crystal  space group  functional  remark  result
monoclinic Ca3In6BiSb2  #12  HSE06 hybrid DFT  -  conventional cell volume (24 atoms) 664.0 Å³
SrAl2O4  P21  revPBE+D3  -  conventional cell volume (28 atoms) 385.6 Å³; volume per atom 13.77 Å³
trigonal ordered Mg0.5Cd0.5S  #156  DFT (PBEsol)  -  conventional cell volume (4 atoms) 94.52 Å³
monoclinic Cs2Pu2O7  #12  r2SCAN meta-GGA  -  conventional cell volume (22 atoms) 422.4 Å³; volume per atom 19.20 Å³
tetragonal Li2Cd2Ag  #83  r2SCAN meta-GGA  -  conventional cell volume 178.1 Å³; number of atoms in the cell 10
Na2PtS3  C2/m  r2SCAN meta-GGA  -  conventional cell volume (24 atoms) 459.8 Å³
Ti2Rh2ZnCu  C2/m  DFT (PBEsol)  -  conventional cell volume (12 atoms) 171.5 Å³
monoclinic ordered Hf0.5Ti0.5S3  #6  HSE06+D3  -  conventional cell volume (8 atoms) 156.4 Å³
orthorhombic MgAu3Ga  #59  r2SCAN meta-GGA  -  conventional cell volume 182.4 Å³; number of atoms in the cell 10; volume per atom 18.24 Å³
tetragonal W2CoNi  #123  DFT (PBEsol)  not the ground state  conventional cell volume 51.99 Å³; number of atoms in the cell 4
trigonal MgSnBr6  #149  PBEsol+D3(BJ)  -  conventional cell volume 212.9 Å³; number of atoms in the cell 8
fluorite-type SiO2  -  PBE+D3(BJ)  -  conventional cell volume 96.28 Å³; number of atoms in the cell 12